NaCl-type YS | PBE | electronic density of states near the Fermi level (within about 0.2 eV): 0.449 states/eV per atom | average band velocity magnitude at E$_F$: 8.953 10⁵ m/s